Calculated properties

Q: What does r²SCAN give for Y6NiSn2 (P-62m)?
A: The net μ_spin (SOC) is 3.46 μB per formula unit.